DFT results

| Compound | Symmetry | System | Method | Remark | Result |
|---|---|---|---|---|---|
| Ni5Ba6O15 | No. 155 | O 1s XPS peak, reference: IrO2, in space group 136 | DFT (r2SCAN) | - | core-level shift in the initial-state approximation -1.91 eV |
| CuLuO3 | No. 57 | +1.5% shear strain between [010] and [001] | DFT (r2SCAN) | doubtful | electron effective mass m* 3.38 m0 |
| C12H11ClFeO | No. 4 | - | r²SCAN+rVV10 | - | theoretical minimum direct band gap 2.46 eV |
| PbNa4Si2Se6 | No. 5 | - | DD-r²SCANH with spin-orbit coupling | - | theoretical energy band gap 2.79 eV |
| CoSc4Te | No. 11 | - | DFT (r2SCAN) | - | modulus of the Co atomic spin moment with SO coupling 0.29 μB |
| Mg2Sn(110) on top of BaSnO3(110), fit 2 | - | - | r²SCAN+rVV10 | - | ideal work of separation 1.98 J/m^2; shortest interatomic distance across the interface 1.91 angstrom; interface dipole Δ -0.0548 eV |
| TaFeRuGa | F-43m | at 600 K | DFT (r2SCAN) | - | third- to second-order force ratio F_3/F_2 in percent at classical thermal displacements 14; 4ph percentage of the scattering rate of heat-carrying modes 10; wave-like tunneling share of κ_L in percent 1 |
| RuPtO4 | No. 109 | - | DFT (r2SCAN) | - | formation energy per atom -0.93 eV per atom |
| AlGa2PSb2 | No. 119 | neutral Ga(Sb), 30-atom cell | vdW-DF2 | doubtful | net μ_spin per cell 0.104 μB; maximum site-projected spin moment 0.012 μB |
| CuPt-ordered Ga0.5Al0.5As | - | Mn(Ga), in the growth that favours it most | r²SCAN with HSE06 band edges | further charges may be stable | defect formation energy at the valence band maximum (q = -1) 1.40 eV; defect formation energy at the valence band maximum (q = -2) 4.08 eV |
| Rb2N3I | No. 127 | - | SevenNet-l3i5 (machine-learned potential) | - | atomic volume 28.1 Å³/atom |
| CuMgAs | No. 129 | Li(Mg), in the growth that favours it most | r²SCAN with HSE06 band edges | Its formation energy is below zero at every Fermi level, so either the crystal takes up this defect in bulk, or a competing phase that would limit it isn't listed | defect formation energy at the valence band maximum (q = 0) -0.23 eV; defect formation energy at the valence band maximum (q = -1) -0.22 eV |
| PdRh2Cr | No. 166 | - | r²SCAN + SOC | - | MAE per unit volume 0.10 MJ/m³; MCA energy 0.034 meV per magnetic atom |
| (001) C6H6CuN8O4 surface | No. 14 | N (out of ON2) termination above N, CH, ON (out of ON2) and N | r²SCAN+rVV10 | - | magnetic moment within the atomic spheres of the uppermost Cu atoms 0.61 μB |
| NiCa3Sr | No. 221 | - | DFT (r2SCAN) | - | bulk elastic modulus 24 GPa |
| Ru2Mg3La2 | No. 12 | - | DFT (r2SCAN) | elastically unstable | single-crystal elastic constant C11 61.4 GPa; single-crystal elastic constant C12 48.9 GPa; single-crystal elastic constant C13 33.4 GPa; single-crystal elastic constant C22 89.2 GPa; single-crystal elastic constant C23 45.7 GPa; single-crystal elastic constant C33 71.7 GPa |
| C7H6N6O2 | No. 2 | - | r²SCAN+rVV10 | - | E above hull 404 meV atom⁻¹; cohesive energy (E_coh) 4.87 eV per atom; ρ_calc 1.65 g/cm^3 |
| AlSc3O6 | No. 148 | - | DFT (r2SCAN) | - | d_NN(Al–O) 1.90 angstrom; d_NN(Sc–O) 2.05 angstrom |
| TlPaS3 | R-3 | - | r²SCAN+rVV10 shifted to the HSE06 gap | - | theoretical blueshift of the absorption onset from the bandgap 0.28 eV; direct optical absorption onset E_onset at 10 μm⁻¹ 2.70 eV; linear absorption coefficient (direct transitions, 589 nm) 0.15 per μm; maximum theoretical PV efficiency for a 0.5-micrometer-thick absorber (direct absorption only) 16.6 % |
| Li4P2O8·4H2O | No. 14 | - | hybrid DFT (HSE06) | - | theoretical energy band gap 6.33 eV |
| PdYbAs | No. 189 | - | DFT (r2SCAN) | - | magnetisation μ_0M 0.082 T; degree of spin polarisation at the Fermi energy -76 % |
| LiICl2 | P63/mmc | at 0.5 GPa | DFT (PBEsol) | - | lowest photon energy hν with α ≥ 10 μm⁻¹ 3.164 eV; spectral reflectance at 589 nm 17.37 %; RI at 589 nm 2.426; optical extinction coefficient at a wavelength of 589 nm 0.079; RI at 193 nm 1.668; optical extinction coefficient at a wavelength of 193 nm 0.184 |
| RhAcLi2H8 | No. 164 | - | DFT (r2SCAN) | - | d_NN(Rh–H) 1.64 angstrom; d_NN(Li–H) 2.11 angstrom; d_NN(Ac–H) 2.65 angstrom |
| MnPS4 | C2/m | - | r²SCAN+rVV10 | - | shear modulus G 33.3 GPa; Young modulus 79.9 GPa; Poisson coefficient 0.20; ρ_calc 3.31 g/cm^3; bulk modulus of elasticity 29.4 GPa; universal anisotropy index (5G_V/G_R + K_V/K_R − 6) 7.9 |
| La2CoCuGe4 | Amm2 | - | DFT (r2SCAN) | - | atomic volume 19.7 Å³/atom |
| Sr2AgLiBr6 | No. 146 | - | r²SCAN+rVV10 | - | E above hull 53 meV atom⁻¹; cohesive energy (E_coh) 3.60 eV per atom; ρ_calc 4.20 g/cm^3 |
| CeNiAl | P-62m | - | DFT (r2SCAN) | - | wavelength of the dip in R(λ) 580 nm; reflectance at the dip 50 % |
| (10-10) Ni6YSi4 surface | No. 187 | a half-occupied layer of Y termination above 2 Ni and, on the other side, a half-occupied layer of Y termination above Ni | DFT (r2SCAN) | - | mean surface energy γ 2.11 J/m^2; average isotropic surface stress (positive = tensile) 1.3 N/m |
| Al7PAs6 | R3m | - | PET-MAD-S 1.6 (machine-learned potential) | - | bulk elastic modulus 70 GPa |
| LiNbO3-type SnZnO3 | No. 161 | - | DFT (r2SCAN) | - | zinc 3d occupation number per atom 10; band center ε_3d − E_VBM of occupied Zn states -4.13 eV; tin 5s occupation number per atom 0.6; band center ε_5s − E_VBM of occupied Sn states -6.54 eV; tin 5p occupation number per atom 0.9; band center ε_5p − E_VBM of occupied Sn states -4.08 eV |
| Ba2SiSe4 | No. 11 | - | r²SCAN+rVV10 and r²SCAN | - | hole Fröhlich parameter α_h 3.15; binding energy of the hole polaron 59 meV; mean longitudinal optical phonon energy 17 meV |
| Ni2ZrSc | No. 123 | - | r²SCAN+rVV10 | - | density of states N(E) averaged over approximately E_F ± 0.2 eV 0.857 states/eV per atom; avg. Fermi velocity v_F 4.224 10⁵ m/s |